Calculated properties

- rutile-type nickel fluoride: PBEsol cell volume 65.42 Å³, number of formula units Z 2